DFT results

YMgRh4In2 (space group P4/mmm)
functional: DFT (r2SCAN)
pressure derivative of the highest mode frequency: 3.4 cm-1/GPa
Grüneisen constant of the highest-frequency vibration: 1.83
min. Grüneisen γ (modes ≥ 50 cm-1): 1.3
B0: 147 GPa

hexagonal boron nitride, interstitial Pt (Pt_i) diffusion, charge state 0
functional: hybrid DFT (HSE06)
ΔEm for migration in the (0 0 1) plane: 0.25 eV

MgVP2O7 (space group P-1)
functional: r2SCAN+U
elastic stiffness C11: 244 GPa
elastic stiffness C12: 42.5 GPa
elastic stiffness C13: 43.3 GPa
elastic stiffness C22: 178 GPa
elastic stiffness C23: 44.0 GPa
elastic stiffness C33: 158 GPa

Heusler Co2FeIn (space group Fm-3m)
functional: hybrid DFT (HSE06)
minimum optical phonon frequency ω_min at the Γ point (imaginary modes negative): 178.8 cm⁻¹